DFT results

| Formula | Space group | System | Theory | Remark | Result | measured |
|---|---|---|---|---|---|---|
| Magnéli phase trivanadium pentoxide(010) | P2/c | - | r2SCAN | - | surface energy σ 1.4 J/m² | - |
| rhombohedral Tl3Bi3PaSe8 (thallium bismuth protactinium selenide) | R-3m | - | r2SCAN+rVV10 | - | average Bader volume per Tl atom 31.2 Å³; average Bader volume per Bi atom 23.9 Å³; average Bader volume per Pa atom 21.6 Å³; average Bader volume per Se atom 34.1 Å³ | - |
| amorphous Zn68Ge19In13 oxide | - | - | r2SCAN with HSE06's shift | a learned potential made the glass | RI at 633 nm 1.995 | - |
| pyrochlore dysprosium titanate | - | - | r2SCAN | 4f levels left out | theoretical band gap 3.3 eV | - |
| cubic ZrCoRhAl intermetallic | F-43m | - | r2SCAN | - | spectral position of the reflectivity minimum 390 nm; dip reflectance 44 % | - |
| triclinic In3AsSe6 | P-1 | point defect Se_i | r2SCAN+rVV10 with HSE06 band edges | - | transition level ε(2+/0) measured from the VBM 0.30 eV; transition level ε(2+/0) measured down from the CBM 1.11 eV | - |
| KTbGeS4 | P21 | at 600 K | r2SCAN+rVV10 | - | median free path of the heat carriers 8.8 nm; median vg (heat carriers) 2.1 km s⁻¹; median relaxation time τ of the heat carriers 3.9 ps | - |
| brannerite-type zinc metavanadate | - | point defect Ni_Zn | HSE06 | - | transition level ε(+/0) measured from the VBM 0.55 eV; transition level ε(+/0) measured down from the CBM 3.43 eV; transition level ε(0/-) measured from the VBM 3.07 eV; transition level ε(0/-) measured down from the CBM 0.91 eV | - |
| La2BiO2 (101)/hexagonal CdS (0001)B interface, lattice match 2 | - | - | r2SCAN+rVV10 | - | minimum interfacial distance 2.37 Å; interface dipole potential -0.724 eV | - |
| tetragonal Rh3Ir2Cu intermetallic | P4/mmm | - | r2SCAN | - | N(EF) with SOC 1.02 per eV per atom; E_coh (SOC) 5.41 eV atom⁻¹ | - |
| tetragonal Pd2PtAg9 intermetallic | P4/mmm | - | r2SCAN | - | real part of the dielectric function at 633 nm -10; ε″(633 nm) 12 | - |
| tetragonal Cu2WTe4 (copper tungsten telluride) | I-42m | - | HSE06 | - | theoretical band gap 1.1 eV | - |
| rhombohedral CsNbF6 (cesium hexafluoroniobate) | R-3 | n-type conduction | HSE06 + SOC | The electrons are so heavy that they may hop rather than move in bands, which the calculation assumes | thermoelectric power at 600 K and a carrier density of 1e+18 cm⁻³ -863 μV K⁻¹; thermoelectric power at 600 K and a carrier density of 1e+19 cm⁻³ -664 μV K⁻¹; thermoelectric power at 600 K and a carrier density of 1e+20 cm⁻³ -466 μV K⁻¹; thermoelectric power at 600 K and a carrier density of 1e+21 cm⁻³ -265 μV K⁻¹ | - |
| hexagonal NaCl (sodium chloride) | P63/mmc | - | r2SCAN | - | shear modulus G 6 GPa; elastic modulus 16 GPa | NaCl (cubic, Fm-3m): shear modulus = 15 GPa (polycrystal, 293 K), Young's modulus = 38 GPa (polycrystal, 293 K) |
| triclinic Na4NiTeO6 | P-1 | 600 K | r2SCAN+U | - | third- to second-order force ratio F3/F2 in percent at classical thermal displacements 23; 4ph percentage of the scattering rate of heat-carrying modes 14; percent of lattice heat conduction due to interband phonon tunneling 33 | - |
| orthorhombic CsNa2Ge2Cl7 | Fmm2 | - | r2SCAN | - | V/N 28 Å3/atom | - |
| monoclinic AgAuTeSe3 | P21/m | point defect V_Se, Wyckoff position 2e (0.4, 0.25, 0.35), at the chemical potential limit most favorable to the defect | r2SCAN+rVV10 with HSE06 band edges | further charges may be stable | E_f(q = +2, EF = E_VBM) 2.03 eV; E_f(q = +1, EF = E_VBM) 2.08 eV; E_f(q = 0, EF = E_VBM) 1.37 eV | - |
| orthorhombic Ca3SiF2 | Cmcm | - | HSE06 | - | ΘD (elastic) 401.9 K | - |
| Ca2NiPt3Al4 | P-4m2 | - | r2SCAN | - | Ni–Al nearest-neighbor distance 2.44 Å; Pt–Al nearest-neighbor distance 2.44 Å; Ca–Pt nearest-neighbor distance 3.23 Å | - |
| monoclinic KNp2Br6 (potassium neptunium bromide) | C2/m | - | HSE06 | - | theoretical band gap 1.2 eV | - |
| orthorhombic Mg2CrO2(BO3) | Pbam | - | r2SCAN+U | - | stiffness matrix element C44 50.8 GPa; stiffness matrix element C55 81.8 GPa; stiffness matrix element C66 140 GPa | - |
| rhombohedral Ru2Ni2Cu3 intermetallic | R3m | (11-20) face, t_film = 6.4 Å | r2SCAN | - | magnetization M 0.4 μB per atom | - |
| K2CuCoH6 (potassium copper cobalt hydride) | - | (11-20)-oriented slab, thickness t ≈ 11 Å (ordered-cell indices), F substitution at the outermost H sites | LDA | - | EA 3.7 eV | - |
| rhombohedral SrAgAuZn intermetallic | R3m | - | r2SCAN | - | stiffness matrix element C11 105 GPa; stiffness matrix element C12 51.7 GPa; stiffness matrix element C13 30.7 GPa; stiffness matrix element C33 64.4 GPa; stiffness matrix element C44 17.7 GPa; stiffness matrix element C14 5.0 GPa | - |